Within DFT-r2SCAN, SnHf$_3$CN in No. 164 is found to have a reflectance (450 nm) of 50 %, a reflectance (550 nm) of 56 %, a reflectance (633 nm) of 59 % and a reflectance (650 nm) of 60 %.
TaCr$_2$LaBa$_2$O$_8$ in No. 123 was studied in r²SCAN+U, where its electrons per atom (filled shells, Cr 3d) equals 4.4, its band centre from the valence band top (filled shells, Cr 3d) equals -1.87 eV, its electrons per atom (filled shells, Ta 5d) equals 2.3, its band centre from the valence band top (filled shells, Ta 5d) equals -5.77 eV, its electrons per atom (filled shells, O 2p) equals 5.0 and its band centre from the valence band top (filled shells, O 2p) equals -4.01 eV.
Holes in YSb$_3$S$_6$ in No. 11 was studied in r²SCAN + SOC (remark: The undoped crystal's own electrons and holes change the coefficient by 10 μV/K or more up to 10¹⁸ per cm³ at 900 K, and the second set's often at heavier doping and lower temperature too. Those values hang on the gap, and on giving electrons and holes the same relaxation time. r2SCAN usually makes a gap too narrow. HSE06 gives these bands a gap of 1.49 eV), where its highest power factor over relaxation time (300 K) equals 5.9 ×10¹⁰ W/(m K² s), its highest power factor over relaxation time (600 K) equals 10 ×10¹⁰ W/(m K² s) and its highest power factor over relaxation time (900 K) equals 13 ×10¹⁰ W/(m K² s).
A sheet of ReWTe$_4$ in No. 2 (1-layer-thick film) was studied in DFT (LDA) (remark: doubtful: it includes the strain energy of another functional's geometry), where its formation energy equals 0.10 eV per atom.